{"compound": "Os4Te3Se5", "space_group": "R3", "method": "r2SCAN+rVV10", "cell volume V (hexagonal axes, 36 atoms) [Å³]": 694.8}
{"compound": "C15 GdFe2", "space_group": "Fd-3m, #227", "method": "r²SCAN", "cell volume V [Å³]": 402.2, "number of atoms in the cell": 24}
{"compound": "RhPd", "space_group": "P3m1, #156", "method": "rev-vdW-DF2", "cell volume V (4 atoms) [Å³]": 58.39}
{"compound": "SbSe2", "space_group": "P63/mmc, #194", "method": "rev-vdW-DF2", "cell volume V (6 atoms) [Å³]": 153.9}
{"compound": "CrRu3", "space_group": "Pm-3m, #221", "method": "HSE", "cell volume V [Å³]": 51.33, "number of atoms in the cell": 4}
{"compound": "ZrNi2Al", "space_group": "P63/mmc, #194", "method": "GGA-PBEsol", "cell volume V [Å³]": 114.0, "number of formula units Z": 2, "volume per atom [Å³]": 14.25}
{"compound": "W2Hf2S7Se", "space_group": "Pm, #6", "method": "PBE+D3(BJ)", "cell volume V [Å³]": 233.3, "number of atoms in the cell": 12}
{"compound": "L12 AlCu3", "method": "r²SCAN", "cell volume V (Z = 1) [Å³]": 48.38, "volume per atom [Å³]": 12.10}
{"compound": "NiCu2Al2", "space_group": "Cm, #8", "method": "MACE-MPA-0 (machine-learned potential)", "cell volume V (Z = 2) [Å³]": 125.0}
{"compound": "ZnHgPb8Se8Te2", "space_group": "Amm2, #38", "method": "GFN1-xTB (tight binding)", "cell volume V [Å³]": 1055, "number of atoms in the cell": 40, "volume per atom [Å³]": 26.39}
{"compound": "InCoSb", "space_group": "F-43m, #216", "method": "r²SCAN", "cell volume V (Z = 4) [Å³]": 232.6}
{"compound": "andalusite-type Al2GeO5", "method": "HSE", "cell volume V (32 atoms) [Å³]": 361.6}
{"compound": "Si3GeO8", "space_group": "C2, #5", "method": "GGA-PBE", "cell volume V [Å³]": 368.8, "number of formula units Z": 2}
{"compound": "Cu2In", "space_group": "Cmcm", "method": "LDA", "cell volume V (Z = 4) [Å³]": 169.8}
{"compound": "Ge2CdZnO4", "space_group": "Cm, #8", "method": "MACE-MPA-0 (machine-learned potential)", "cell volume V (16 atoms) [Å³]": 256.9}
{"compound": "In6Al2O", "space_group": "Fm-3m, #225", "method": "LDA", "cell volume V (36 atoms) [Å³]": 771.8}